PBEsol+SOC predicts that IrRhIn2 in No. 225 has a conventional cell volume (16 atoms) of 263.0 Å³ and a volume per atom of 16.44 Å³.